1. LaAcTc2O10 in P-4m2, no. 115: HSE calculated least direct gap 3.10 eV, calculated band gap with spin-orbit coupling 2.86 eV